| Crystal | Symmetry | Case | Theory | Remark | Result |
|---|---|---|---|---|---|
| MnPt3Ni4 | P4/mmm | - | PBEsol | not the ground state | density of states within about 0.2 eV of the Fermi energy 1.453 states/eV per atom; spin polarisation near the Fermi level -20.09 %; max. atomic spin moment m_s 3.307 μB; magnetocrystalline anisotropy energy E_MCA (positive favors an easy axis) 0.288 meV/atom; magnetocrystalline anisotropy energy density (positive for an easy axis) 3.686 MJ/m³; orbital moment m_orb of the most strongly magnetic element 0.005 μB |
| Ba3AlAs3 | Cmce | at 600 K | r2SCAN+rVV10 | - | 50% quantile of the κ_L-weighted phonon frequency distribution for a 100 nm grain size 31 1/cm; 90% quantile of the κ_L-weighted phonon frequency distribution for a 100 nm grain size 80 1/cm |
| Fm-3m HoAs(100) on R-3c AlF3(11-20) | - | - | r2SCAN+rVV10 with HSE06 band edges | this method failed a lab check: a barrier's change between two metals on one substrate; 4f levels left out | Schottky barrier to the conduction band 3.01 eV; Schottky barrier to the valence band 7.74 eV |
| Ir2OS3 | Pbca | - | r2SCAN+rVV10 | - | net magnetic moment μ 0.0 μ_B/atom |
| Co2FeSi | Cmcm | (221) surface | r²SCAN | - | vacuum work function 4.9 eV |
| Cs2PaSnTe4 | P2/m | - | r2SCAN+rVV10 | - | mean atomic volume 40 Å³ per atom |
| FeCu4S4 | I-42m | at 1.5 GPa | r²SCAN | - | density of states within about 0.2 eV of the Fermi energy 0.312 states/eV per atom; spin polarisation near the Fermi level 92.92 %; max. atomic spin moment m_s 3.251 μB |
| NiSe (nickel selenide) | R-3m | - | LDA | - | lowest q = 0 optical phonon frequency ν_opt (minus sign if imaginary) 112.2 1/cm |